Computed values

According to PBE+D3, CeSrO3 (space group P3m1) has a volume of the unit cell (Z = 1) of 77.03 Å³.